formula; symmetry; case; method; remark; result
Hf2RuRh; Fm-3m, cubic; -; DFT-r2SCAN; -; "intensity reflection coefficient at 450 nm 38 %; intensity reflection coefficient at 550 nm 40 %; intensity reflection coefficient at 633 nm 46 %; intensity reflection coefficient at 650 nm 47 %"
HfP2; I4/mcm, tetragonal; -; DFT-r2SCAN; -; formation enthalpy -1.02 eV/atom
K2SiAs2; Ibam, orthorhombic; at a temperature of 300 K; r²SCAN+rVV10; -; "median phonon group velocity (heat-carrying modes, minimum-κ direction) 1.4 km/s; median lifetime of phonons carrying heat along the worst-conducting direction 7.0 ps"
La5Ga2Sn5; C2/m; -; DFT-r2SCAN; -; formation enthalpy -0.81 eV/atom
RbGaSnTe4; P4/nbm, tetragonal; temperature: 300; Boltzmann equation in r²SCAN+rVV10; -; "average κ_lat (r2SCAN+vdW, 300 K) 0.98 W/(m·K); 300 K lattice thermal conductivity (LTC) in the lowest-κ direction from r2SCAN Boltzmann transport calculations 0.50 W/(m·K); κ_L anisotropy (max/min) at 300 K from the r²SCAN phonon BTE 3.89; average phonon linewidth-to-frequency ratio at 300 K from the Boltzmann transport equation with r2SCAN 3.21 %; r2SCAN BTE coherent share of κ_lat at 300 K 7.93 %"
MgCoPdO3; C2/m, monoclinic; -; r²SCAN+U; -; net spin moment 0.00 μ_B/atom
C10H10N2S6Zn; C2/c, monoclinic; -; r²SCAN+rVV10; -; "mean Bader atomic volume of nitrogen 13.9 Å3; mean Bader atomic volume of hydrogen 6.5 Å3; mean Bader atomic volume of zinc 12.7 Å3; mean Bader atomic volume of carbon 11.1 Å3; mean Bader atomic volume of sulfur 27.9 Å3"
Zn2SiO4-II; -; lithium-on-zinc substitution (Li_{Zn}); r²SCAN with HSE06 band edges; further charges may be stable; "zero-phonon transition energy for electron capture by the q = 0 defect 3.34 eV; d_FC (electron capture, initial charge state 0) 1.20 eV; average phonon energy ⟨ħω⟩ for electron trapping at a defect of charge 0 72 meV; lower bound on the electron–phonon coupling strength (Huang–Rhys S) for electron capture at defect charge 0 16.7; classical electron capture barrier for charge state 0 0.95 eV; emission peak energy for radiative electron capture in charge state 0 2.14 eV"